{"formula": "orthorhombic BeCd3Te2Se2", "sg": "No. 35", "xc": "PBEsol+D3(BJ)", "polycrystalline transverse sound velocity [km/s]": 1.768, "Debye temperature from elastic constants [K]": 197.8}
{"formula": "tetragonal ZrTiN2", "sg": "No. 123", "xc": "DFT-r2SCAN", "Re εr at 633 nm wavelength": -9.5, "dielectric loss factor ε″ at 633 nm wavelength": 2.0}
{"formula": "trigonal Zn5HgTe6", "sg": "No. 157", "xc": "Stillinger-Weber (force field)", "bulk elastic modulus [GPa]": 51}
{"formula": "orthorhombic Ba3Ag2Sn3", "sg": "No. 63", "xc": "DFT-r2SCAN", "5p orbital population per Ba atom (occupied states)": 6.0, "DOS-weighted average of E − EF over occupied Ba 5p states [eV]": -13.77, "4d orbital population per Ag atom (occupied states)": 9.9, "DOS-weighted average of E − EF over occupied Ag 4d states [eV]": -4.64, "5s orbital population per Sn atom (occupied states)": 1.7, "DOS-weighted average of E − EF over occupied Sn 5s states [eV]": -6.88}
{"formula": "gamma-Li3PS4", "case": "at 300 K", "xc": "DFT-r2SCAN", "intragranular κ_lat along the a axis (grain size 100 nm) [W/(m·K)]": 2.9, "intragranular κ_lat along the b axis (grain size 100 nm) [W/(m·K)]": 2.2, "intragrain lattice thermal conductivity along c for a grain size of 100 nm [W/(m·K)]": 3.6}
{"formula": "trigonal Mg2Cd2SSe3", "sg": "No. 156", "case": "+1% biaxial strain in the (11-20) plane", "xc": "DFT-r2SCAN", "remark": "without LO-TO splitting", "highest optical phonon frequency at Γ [1/cm]": 351}
{"formula": "VTeO4", "sg": "P21/c", "xc": "r2SCAN+U+rVV10", "calculated monolayer band gap [eV]": 2.27, "calculated minimum spin-conserving direct band gap of the monolayer [eV]": 2.27, "calculated monolayer bandgap with SOC [eV]": 2.25}
{"formula": "TaPt2Al5", "sg": "I4/mmm", "xc": "SCAN+rVV10", "remark": "doubtful: it includes the strain energy of another functional's geometry", "ΔHf [eV per atom]": -0.71}
{"formula": "a-HfO2–SiO2–SrO (52 mol% HfO2, 32 mol% SiO2, 16 mol% SrO)", "xc": "r2SCAN+rVV10", "remark": "a learned potential made the glass", "amorphous limit of thermal conductivity (Cahill–Pohl) at room temperature [W/(m·K)]": 0.81, "κ_min (Cahill-Pohl, high-T limit) [W/(m·K)]": 0.88, "longitudinal sound speed cL [km/s]": 4.37, "transverse sound velocity [km/s]": 2.39}
{"formula": "K2S2O8", "sg": "P-1", "xc": "DFT-r2SCAN", "⟨q_Bader⟩(K) [e]": 0.91, "⟨q_Bader⟩(S) [e]": 3.96, "⟨q_Bader⟩(O) [e]": -1.22}
{"formula": "monoclinic Ba2SeS5", "sg": "No. 5", "xc": "AFQMC", "cohesive energy [eV per atom]": 3.931}
{"formula": "orthorhombic Li2Si2O5", "sg": "No. 60", "xc": "DFT-r2SCAN", "E(VB) − E(VB−1) [eV]": 0.00}
{"formula": "amorphous AlN", "case": "Al vacancy, mean over sites, Fermi level at the valence band's top, against fcc Al", "xc": "DFT-r2SCAN", "remark": "the same calculation in HSE06 failed its lab check in oxides; a learned potential made the glass", "formation energy for q = -1 [eV]": 6.79, "formation energy for q = -2 [eV]": 7.66, "formation energy for q = -3 [eV]": 8.88}
{"formula": "LiLaTe2", "sg": "R-3m", "xc": "DFT (LDA)", "ΔHf [eV per atom]": -1.35}
{"formula": "TiVMoMn", "sg": "F-43m", "xc": "DFT-r2SCAN", "interband ε2 at 3 eV": 25, "interband ε2 at 5 eV": 12}
{"formula": "trigonal BaAs2O6", "sg": "No. 162", "xc": "DFT-r2SCAN", "V/N [Å³/atom]": 13.6}
{"formula": "C6H4N10S2Zn", "sg": "C2/c", "case": "holes", "xc": "r2SCAN with spin–orbit coupling", "remark": "The undoped crystal's own electrons and holes change the coefficient by 10 μV/K or more up to 10¹⁸ per cm³ at 900 K, and the second set's often at heavier doping and lower temperature too. Those values hang on the gap, and on giving electrons and holes the same relaxation time. r2SCAN usually makes a gap too narrow. HSE06 gives these bands a gap of 2.39 eV; The holes are so heavy that they may hop rather than move in bands, which the calculation assumes", "Seebeck coefficient (1e+18 cm⁻³ doping, 600 K) [μV K⁻¹]": 786, "Seebeck coefficient (1e+19 cm⁻³ doping, 600 K) [μV K⁻¹]": 587, "Seebeck coefficient (1e+20 cm⁻³ doping, 600 K) [μV K⁻¹]": 389, "Seebeck coefficient (1e+21 cm⁻³ doping, 600 K) [μV K⁻¹]": 191}
{"formula": "trigonal Mn2InTiTe5", "sg": "No. 156", "xc": "r2SCAN+rVV10", "V/N [Å³/atom]": 29.5}
{"formula": "rhombohedral BiSbTeSe2", "sg": "No. 160", "xc": "optB86b-vdW", "interlayer sliding barrier [meV/Å²]": 3.82}
{"formula": "cubic Rb3CoH6", "sg": "No. 225", "xc": "DFT-r2SCAN", "VRH shear modulus G [GPa]": 16.19, "polycrystalline Young's modulus (Hill) [GPa]": 40.23, "second-order elastic constant C11 [GPa]": 52.92, "second-order elastic constant C12 [GPa]": 12.57, "second-order elastic constant C44 [GPa]": 13.97}
{"formula": "monoclinic Al4SiO8", "sg": "No. 12", "case": "chlorine on the oxygen site, site 4i at 0.36 0 0.54", "xc": "DFT-HSE06", "(+1/0) donor level above the valence band [eV]": 5.25, "donor ionization energy (+1/0) [eV]": 1.38, "acceptor ionization energy (0/-1) [eV]": 5.67, "(0/-1) acceptor level below the conduction band [eV]": 0.96}
{"formula": "cubic Ga8As7N", "sg": "No. 216", "xc": "DFT-r2SCAN", "remark": "may be too low, without LO-TO splitting", "ω_max [1/cm]": 433}
{"formula": "orthorhombic In4Sn3Pb", "sg": "No. 21", "xc": "AM05", "mean density of states in a window of roughly ±0.4 eV centred on EF [states/eV per atom]": 0.489, "InSn–InPb mixing energy (I41/amd endmembers as reference) [meV atom⁻¹]": 2.413}
{"formula": "Au2SbTe", "sg": "R-3m", "case": "(11-20) surface, 4.0 Å film", "xc": "DFT-r2SCAN", "remark": "doubtful", "mean density of states in a window of roughly ±0.2 eV centred on EF [states/eV per atom]": 0.376}
{"formula": "Ga8P5As3", "sg": "R3m", "case": "neutral As-on-Ga antisite (site 2 of 8), 48-atom cell, from the pure elements", "xc": "BEEF-vdW", "remark": "doubtful: it includes the strain energy of another functional's geometry", "defect formation enthalpy ΔHf [eV]": 2.43}
{"formula": "trigonal InAl3SbAs3", "sg": "No. 156", "case": "-1% biaxial strain in the (0001) plane", "xc": "DFT-HSE06", "lattice constant a [Å]": 4.123, "c-axis length [Å]": 13.77, "crystal density [g/cm^3]": 4.441, "mean NN distance [Å]": 2.494, "shortest center-to-vertex distance in the In coordination polyhedron [Å]": 2.582, "distance from In to its farthest first-shell neighbor [Å]": 2.807}
{"formula": "orthorhombic La4Pd3Ga (001) surface", "sg": "No. 25", "case": "outermost layer La, subsurface Pd, Pd, La and La and, on the other side, outermost layer La, subsurface Pd", "xc": "DFT-r2SCAN", "average surface energy [J/m²]": 0.70, "mean direction-averaged surface stress (tensile positive) [N/m]": 1.3}
{"formula": "monoclinic Mg5VO6", "sg": "No. 12", "case": "start: HSE06", "xc": "DFT (HSE06)", "HSE06 starting-point band gap for G0W0 [eV]": 3.25}
{"formula": "tetragonal CdTe", "sg": "No. 136", "xc": "r2SCAN shifted to the HSE06 gap with spin–orbit coupling", "calculated onset–gap separation (E_onset − E_gap) [eV]": 0.10, "absorption threshold for vertical transitions at α = 10 μm⁻¹ [eV]": 2.86, "optical absorption coefficient for vertical transitions at a wavelength of 589 nm [per μm]": 4.2, "limiting efficiency of a 0.5-micrometre-thick solar cell based on the direct absorption spectrum [%]": 29.4}
{"formula": "monoclinic BaSrTiS4", "sg": "No. 11", "xc": "r2SCAN+rVV10 shifted to the HSE06 gap", "principal index of refraction at λ = 589 nm with vibration direction 23° from c": 2.42, "b-axis refractive index at 589 nm": 2.43, "RI at 589 nm (vibration direction 41° from a)": 2.45}
{"formula": "interface of Si with Sn0.0625Ge0.9375 on Si0.835Ge0.165(110)", "xc": "HSE06 with spin–orbit coupling", "remark": "a layer has next to no gap", "conduction band lineup (Sn0.0625Ge0.9375 measured from Si) [eV]": 0.0740, "valence band lineup (Si measured from Sn0.0625Ge0.9375) [eV]": -1.13, "calculated Eg(Si) [eV]": 1.08, "calculated Eg(Ge0.9375Sn0.0625) [eV]": 0.0255}
{"formula": "rhombohedral Rb2K2BeAsP", "sg": "No. 160", "xc": "TM", "ΔHf [eV per atom]": -0.37}